Simulation summary

At the r2SCAN level, GaSiBO₅ (P2₁/c, monoclinic) shows a cell volume V (32 atoms) of 372.5 Å³.
At the r2SCAN level, Hf2Ti2Si3 (C2/m) shows a conventional cell volume (14 atoms) of 232.3 Å³ and a volume per atom of 16.59 Å³.
At the PET-OMat-S (machine-learned potential) level, Pb3CdSeTe3 (Cm) shows a conventional cell volume (16 atoms) of 526.3 Å³.
At the r2SCAN+U level, pseudobrookite Fe₂TiO₅ shows a volume of the unit cell of 366.7 Å³, a number of atoms in the cell of 32 and a volume per atom of 11.46 Å³.
At the rev-vdW-DF2 level, NbTe3 (P21/m) shows a unit cell volume (Z = 2) of 217.8 Å³.
According to r2SCAN, ScInN₂ (Pna2₁, orthorhombic) has a volume of the unit cell of 239.0 Å³ and a number of formula units Z of 4.
According to r2SCAN, Al₃B₂Sb₅ (Imm2, orthorhombic) has a cell volume V of 491.2 Å³, a number of atoms in the cell of 20 and a volume per atom of 24.56 Å³.
At the r2SCAN level, TlAsP₂Se₆ (P2₁, monoclinic) shows a unit-cell volume (Z = 2) of 563.6 Å³.